rhombohedral Ce3PbCs3Te8 (R-3m, #166) was studied in r2SCAN+rVV10, where its degree of transport spin polarisation equals 52 %.
Ca5Pu3N8 (R-3m) was studied in r²SCAN, where its degree of transport spin polarisation equals 100 %.
Within r²SCAN, triclinic Cu6Li7O12 (P-1, #2) is found to have a degree of transport spin polarisation of 99 %.